First-principles data

Formula, Symmetry, Functional, Result
Al5P2Sb3, C2, r2SCAN, volume of the unit cell 509.4 Å³; number of formula units Z 2
HfPtSi, Pnma, LDA, volume of the unit cell (Z = 4) 185.8 Å³
AgLi3Pt2, P-3m1, r2SCAN, volume of the unit cell (Z = 1) 86.10 Å³; volume per atom 14.35 Å³
CMgN2, C2/m, PBEsol, volume of the unit cell (Z = 2) 86.57 Å³
As2U, Pnma, MACE-MPA-0 (machine-learned potential), volume of the unit cell 258.3 Å³; number of formula units Z 4
AlHf, R-3m, r2SCAN, "volume of the unit cell (hexagonal axes, Z = 30) 1108 Å³; volume per atom 18.47 Å³"
AuSiY, P6_3mc, r2SCAN, volume of the unit cell (6 atoms) 123.9 Å³
LaSi2Sr, Cmcm, PBEsol, volume of the unit cell 416.0 Å³; number of atoms in the cell 16; volume per atom 26.00 Å³
AuCu2PSe4, I-42m, HSE06, volume of the unit cell (16 atoms) 349.6 Å³; volume per atom 21.85 Å³
Pb3HgSe3Te, R3m, HSE06, "volume of the unit cell (hexagonal axes, Z = 3) 694.7 Å³"
TbIr2Si2, I4/mmm, PBEsol, volume of the unit cell (10 atoms) 161.4 Å³; volume per atom 16.14 Å³
AuCoSn4, P4/mmm, PBEsol, volume of the unit cell 130.9 Å³; number of atoms in the cell 6
Sc2Pd2In, P4/mbm, r2SCAN, volume of the unit cell 189.8 Å³; number of atoms in the cell 10; volume per atom 18.98 Å³
AlIn3N4, R3m, PBEsol, volume of the unit cell (hexagonal axes) 341.0 Å³; number of formula units Z 3; volume per atom 14.21 Å³
Pb2Se3Sn, Immm, MACE-MPA-0 (machine-learned potential), volume of the unit cell (Z = 2) 352.5 Å³
Ta3NbW2C3, P3m1, rev-vdW-DF2, volume of the unit cell (9 atoms) 120.0 Å³
B4GaP4Sb, Imm2, PET-OMAD-S (machine-learned potential), volume of the unit cell (20 atoms) 283.5 Å³
Ge3Sn, P3m1, r2SCAN, volume of the unit cell 206.5 Å³; number of formula units Z 2; volume per atom 25.82 Å³
BiBr8CsHg2, P-1, r²SCAN+rVV10, volume of the unit cell (12 atoms) 426.1 Å³
O4PbV, I4_1/amd, PET-OMat-S (machine-learned potential), volume of the unit cell 353.5 Å³; number of formula units Z 4
Al4CaLaRh2, P2_1/m, PBEsol, volume of the unit cell (16 atoms) 311.4 Å³
Mg2PbS4Zn, P3m1, r2SCAN, volume of the unit cell 194.8 Å³; number of formula units Z 1
B6Co2FeMo6, Immm, r2SCAN, volume of the unit cell (Z = 2) 306.3 Å³; volume per atom 10.21 Å³
Co3MnNb2, P6_3/mmc, r2SCAN, volume of the unit cell 158.4 Å³; number of atoms in the cell 12